Computed values

r2SCAN predicts that anhydrite (CaSO$_4$) in Cmcm, #63 has a unit cell volume (Z = 4) of 304.8 Å³ and a volume per atom of 12.70 Å³.
r2SCAN gives Au in P-3 a unit cell volume of 158.6 Å³, a number of atoms in the cell of 9 and a volume per atom of 17.62 Å³.
PBEsol predicts that ordered NiGe$_{0.5}$Si$_{0.5}$ in Pmn2$_1$, #31 has a unit cell volume (8 atoms) of 99.74 Å³.
r2SCAN predicts that Co$_4$LaB$_4$ in P4$_2$/n, #86 has a cell volume of 189.3 Å³, a number of atoms in the cell of 18 and a volume per atom of 10.52 Å³.
r2SCAN gives NbSc$_2$KS$_4$ in P2/c, #13 a volume of the conventional unit cell of 325.1 Å³ and a number of atoms in the cell of 16.
r2SCAN gives MgZn3Te4 in P-43m a unit cell volume (8 atoms) of 238.8 Å³.
LDA gives NiP$_2$ in Pnnm, #58 a unit cell volume (6 atoms) of 79.07 Å³ and a volume per atom of 13.18 Å³.
r2SCAN+SOC gives InTl$_3$Fr$_2$Cl$_6$ in Amm2, #38 (remark: doubtful: the cells may differ in a second way, such as a distortion that only some of them made, so their differences needn't come from the stated change) a unit cell volume of 903.0 Å³ and a number of atoms in the cell of 24.
PBEsol gives AlIn$_3$PSb$_3$ in Amm2, #38 a unit-cell volume of 492.2 Å³ and a number of formula units Z of 2.
r2SCAN gives WThZnO$_6$ in Cm, #8 a unit cell volume of 245.7 Å³, a number of atoms in the cell of 18 and a volume per atom of 13.65 Å³.
r2SCAN+rVV10 predicts that Cs2TiSe3 in Cmcm has a unit cell volume of 823.0 Å³, a number of formula units Z of 4 and a volume per atom of 34.29 Å³.
r2SCAN+D4 predicts that C$_8$H$_6$O$_4$S$_2$ in P-1, #2 has a volume of the unit cell of 213.4 Å³ and a number of formula units Z of 1.
r2SCAN gives Sr3Pd2 in P4/mbm a volume of the conventional unit cell (10 atoms) of 301.0 Å³.
r2SCAN+rVV10 gives Co$_2$MgO$_4$ in Pmmn, #59 a unit-cell volume of 262.9 Å³ and a number of formula units Z of 4.
r2SCAN+rVV10 gives Rb$_2$Na$_2$SSe in P4mm, #99 a volume of the conventional unit cell of 188.7 Å³ and a number of formula units Z of 1.
rev-vdW-DF2 predicts that Si$_2$C$_3$ in R3m, #160 has a unit cell volume (hexagonal axes) of 298.8 Å³ and a number of formula units Z of 6.
r2SCAN+SOC gives Rh$_2$Cu$_2$WNb in Imm2, #44 a unit cell volume (Z = 2) of 168.8 Å³ and a volume per atom of 14.07 Å³.
r2SCAN gives NiAs-type PtSn in P63/mmc a unit cell volume of 81.16 Å³ and a number of formula units Z of 2.
PET-OMat-S (machine-learned potential) predicts that Mg2PdZn in P4/mmm has a volume of the conventional unit cell (Z = 1) of 68.00 Å³.
SCAN gives ordered KCl$_{0.5}$Br$_{0.5}$ in P4/mmm, #123 a unit cell volume (4 atoms) of 131.1 Å³ and a volume per atom of 32.76 Å³.
r2SCAN gives ScLiSi$_2$O$_6$ pyroxene in C2/c, #15 a unit cell volume (Z = 4) of 441.6 Å³ and a volume per atom of 11.04 Å³.
PBEsol predicts that fcc Ti has a unit cell volume (4 atoms) of 66.66 Å³.
PBEsol predicts that HfCaAs$_2$ in R-3m, #166 has a unit cell volume (hexagonal axes) of 264.0 Å³ and a number of formula units Z of 3.
SevenNet-l3i5 (machine-learned potential) predicts that FeMnB$_2$ in Amm2, #38 has a unit cell volume (8 atoms) of 63.59 Å³.
rev-vdW-DF2 gives Bi$_2$S$_2$Te in R3m, #160 a volume of the unit cell (hexagonal axes, 15 atoms) of 428.8 Å³.
r2SCAN+rVV10 predicts that TaSiI$_4$Cl$_4$ in Pm, #6 has a cell volume V (Z = 2) of 702.6 Å³.
r2SCAN predicts that AgCa$_2$ in I4/mmm, #139 has a conventional cell volume of 184.2 Å³ and a number of atoms in the cell of 6.
PBEsol predicts that B5P3As2 in C2 has a unit cell volume of 246.7 Å³ and a number of formula units Z of 2.
PBEsol gives ZnSrSi$_2$N$_4$ in I-4, #82 a cell volume V (16 atoms) of 187.8 Å³ and a volume per atom of 11.74 Å³.
SevenNet-l3i5+D3(BJ) (machine-learned potential) predicts that PbMgBr$_4$ in P2/m, #10 has a unit cell volume of 185.0 Å³, a number of atoms in the cell of 6 and a volume per atom of 30.84 Å³.
r2SCAN gives rocksalt MgS in Fm-3m, #225 a volume of the unit cell (8 atoms) of 140.9 Å³.
PBEsol gives Ru$_6$Co in R-3m, #166 a cell volume (hexagonal axes) of 273.1 Å³ and a number of atoms in the cell of 21.